{"formula": "Tl2Mg3(CN2)4", "sg": "C2/m", "xc": "DFT-HSE06", "computed E_gap [eV]": 2.18}
{"formula": "GaInTe₂", "case": "nanosheet", "xc": "DFT-PBEsol", "computed E_gap [eV]": 1.35}
{"formula": "HgLiB₃O₆", "sg": "P2₁/c", "xc": "DFT-HSE06", "computed E_gap [eV]": 5.26}
{"formula": "PbZnSe2", "sg": "P-4m2", "case": "on the lattice of CdZnSe2", "xc": "PBE0", "remark": "doubtful: the step to a band edge, which was taken from another method's bands, may not hold here", "computed E_gap [eV]": 1.11}
{"formula": "Cd₃B₂O₆", "sg": "Pnnm", "xc": "G0W0 with spin-orbit coupling", "computed E_gap [eV]": 3.85}
{"formula": "B₃N₂P", "sg": "I4̄m2", "case": "at the lattice parameters of B₃N₂As", "xc": "DFT-PBE", "computed E_gap [eV]": 1.49}
{"formula": "NaNCS", "sg": "R3m", "xc": "GW (G0W0 from PBE)", "computed E_gap [eV]": 6.48}
{"formula": "GeSe", "case": "nanosheet, biaxial in-plane strain ε = +3%", "xc": "HSE06@PBE", "computed E_gap [eV]": 1.52}